Computed values

formula	symmetry	case	functional	no. of unpaired electrons for defect charge +1	no. of unpaired electrons for defect charge 0	no. of unpaired electrons for defect charge -1
hexagonal InYO$_3$	P6$_3$cm, hexagonal	point defect Mg$_{In}$	r2SCAN with HSE06 band edges	0.00	1	0.00